Computed values

[DFT-r2SCAN] rhombohedral BaRhF6 (barium hexafluororhodate(IV)) in R-3m: magnetization = 0.10 T
[DFT-r2SCAN] hexagonal CuNi6Fe in P-6m2: magnetization = 0.96 T, spin polarization at the Fermi level = -53 %